Calculated properties

In2Ag15Ca2 (R-3m) by r2SCAN meta-GGA -> mean Bader charge (Ca) 1.47 e, mean Bader charge (Ag) -0.22 e, mean Bader charge (In) 0.20 e
In3Ir2NiMg3 (P-62m) by r2SCAN meta-GGA -> plasma frequency 4.61 eV, rms Fermi velocity 5.98 ×10⁵ m/s, resistivity times mean free path 15.1 ×10⁻¹⁶ Ω m², lowest plasma frequency 3.70 eV, highest plasma frequency 5.00 eV, resistivity times mean free path along best axis 13.8 ×10⁻¹⁶ Ω m²
Zr5AlSb3 (P63/mcm) by r2SCAN meta-GGA -> states at the Fermi level per eV per atom of its element (Zr 4d) 0.68, states at the Fermi level per eV per atom of its element (Al 3p) 0.15, states at the Fermi level per eV per atom of its element (Sb 5s) 0.011, states at the Fermi level per eV per atom of its element (Sb 5p) 0.096
ZrPd2Au (Pmmn) by r2SCAN meta-GGA -> mean Bader basin volume (Zr) 12.7 Å³, mean Bader basin volume (Pd) 17.4 Å³, mean Bader basin volume (Au) 19.6 Å³
FeNi3Rh2 (C2/m) by r2SCAN meta-GGA -> elastic constant (C46) -13.6 GPa
WBi6O12 (R-3), O vacancy, at (0.04, 0.2, 0.39), Wyckoff 18f by HSE06 hybrid DFT -> transition level above valence band (+2/0) 2.07 eV, transition level below conduction band (+2/0) 1.25 eV
CuCdGaS3 (Cc), temperature: 600, bands: hse06, carriers: holes, doping: 19 by AMSET without the carriers' screening of phonons (r2SCAN's bands fitted to HSE06's, with spin-orbit coupling) -> mobility of holes at 600 K by AMSET 9 cm²/(V s), mobility of holes at 600 K by AMSET along the second-best axis 6 cm²/(V s), share of polar phonons in the pure crystal's scattering of holes at 600 K 93 %, rate at which polar phonons scatter holes in the pure crystal at 600 K 176.6 per ps, mobility with 10¹⁹ holes per cm³ at 600 K by AMSET 7 cm²/(V s), conductivity with 10¹⁹ holes per cm³ at 600 K by AMSET 12 S/cm
Zn3RhCa2 (P63/mmc) by r2SCAN meta-GGA -> wavelength (dip in reflectance) 460 nm, reflectance (dip in reflectance) 56 %
CuNiZrHf (Amm2) by r2SCAN meta-GGA -> colour CIELAB (L*) 77, colour CIELAB (a*) -1, colour CIELAB (b*) 6, colour CIELAB (C*) 6
SnCoAu2S4 (I-42m) by r2SCAN meta-GGA -> lowest optical phonon at the zone centre (negative if imaginary) 19.29 cm⁻¹
RbZn4B3O9 (P2/c), Ba atom occupying a Rb lattice site by HSE06 hybrid DFT -> transition level above valence band (+1/-1) 4.38 eV, transition level below conduction band (+1/-1) 0.38 eV
MnPdAs (P21/m) by r2SCAN meta-GGA -> states at the Fermi level per eV per atom of its element (Mn 3d) 0.49, states at the Fermi level per eV per atom of its element (Pd 4d) 0.34, states at the Fermi level per eV per atom of its element (As 4s) 0.046, states at the Fermi level per eV per atom of its element (As 4p) 0.39
SbS2 (C2/m) by DD-r2SCANH with spin-orbit coupling -> excess of the least direct gap over the band gap by DD-r2SCANH 0.31 eV
NaCaLuH6 (P-6) by PBEsol+D3(BJ) (remark: without LO-TO splitting) -> top optical phonon 1267 cm⁻¹
CrZnAc2O6 (P4/mmm) by r2SCAN+U -> sizes of spin moments (with spin-orbit coupling, Cr) 1.64 μB
bixbyite In2O3 (Ia-3), C on O's site next to Si on In's site by PBE0 (remark: C_O–Si_In(+4) has rearranged away from the named sites; C_O–Si_In(+3) has rearranged away from the named sites) -> transition level above valence band (+4/+3) 2.39 eV
C15 TiCo2 (Fd-3m), Ta substituting for Co, 1 in 16 by r2SCAN meta-GGA -> density of states within about 0.4 eV of the Fermi level 1.298 states/eV per atom
Ga12Ru3Fe (Amm2), under biaxial strain of +3.6% in the (001) plane, other dimensions fixed by PET-MAD-S 1.6 (machine-learned potential) -> lowest optical phonon at the zone centre (negative if imaginary) 54.41 cm⁻¹
V2CrO7 (Pa-3) by r2SCAN+U -> field gradient Vzz (Cr) 7.66 ×10²¹ V/m², field gradient's asymmetry (Cr) 0.00, quadrupole coupling size (Cr) 27.8 MHz, highest NQR line (Cr) 13.9 MHz, field gradient Vzz (V) 2.20 ×10²¹ V/m², field gradient's asymmetry (V) 0.00
Al6Cu3Ru (P3m1) by r2SCAN meta-GGA -> lattice constant a 4.124 Å, lattice constant c 10.08 Å, density 5.075 g/cm³, mean distance to the nearest neighbour 2.475 Å, shortest distance from Ru to its first shell of neighbours 2.429 Å, longest distance from Ru to its first shell of neighbours 2.835 Å
bcc Li, +2.4% [001] uniaxial strain by HSE06 hybrid DFT -> density of states within about 0.2 eV of the Fermi level 0.401 states/eV per atom, mean Fermi velocity 10.12 10⁵ m/s, energy relative to the unstrained cell -0.224 meV/atom, uniaxial stress, positive in tension 0.043 GPa
In3ZnAu4Sr2 (P-4m2) by r2SCAN meta-GGA -> resistivity times mean free path along worst axis 23.4 ×10⁻¹⁶ Ω m²
V2IrN (R-3m), 193Ir Mössbauer spectrum by r2SCAN meta-GGA -> isomer shift against Ir metal (Ir) 0.53 mm/s
Ti2SSe3 (P-1) by r2SCAN+rVV10 -> volume 22.1 Å³ per atom
ZnCu2GeTe4 (I-4) by DFT-LDA -> lowest optical phonon at the zone centre (negative if imaginary) 55.41 cm⁻¹
Os2NaCsO8 (P-3m1) by r2SCAN meta-GGA -> energy above hull 35 meV/atom, cohesive energy 4.73 eV/atom, density 4.33 g/cm³, formation energy with spin-orbit coupling -1.337 eV/atom
Pt2CaO6 (P-31m) by r2SCAN meta-GGA -> elastic constant (C11) 225 GPa, elastic constant (C12) 129 GPa, elastic constant (C13) 75.3 GPa, elastic constant (C33) 96.8 GPa, elastic constant (C44) 47.8 GPa, elastic constant (C15) 7.4 GPa
PuLi2K2S4 (C2/m) by r2SCAN meta-GGA -> electron density of states mass 14 m_e, effective density of conduction states at 300 K 1.4e+21 per cm³, distance to the next conduction band of its spin 0.04 eV, hole mass 3.7 m_e, hole density of states mass 6.8 m_e, effective density of valence states at 300 K 4.5e+20 per cm³
Al6Mo (Cmcm) by r2SCAN meta-GGA -> mean Bader basin volume (Mo) 34.7 Å³, mean Bader basin volume (Al) 13.6 Å³
CuPd3(02-21) surface (P-3m1) by r2SCAN meta-GGA -> work function 5.11 eV
Al3Ti4 (P6/mmm) by DFT (PBEsol) -> density of states within about 0.2 eV of the Fermi level 0.592 states/eV per atom, shear modulus (Hill average) 97.72 GPa, Young's modulus (Hill average) 231.6 GPa, elastic constant C11 265.7 GPa, elastic constant C12 45.14 GPa, elastic constant C13 61.19 GPa
sulvanite-type Cu3TaS4 (P-43m), (100) surface by RPBE -> adsorption energy of H by RPBE 0.68 eV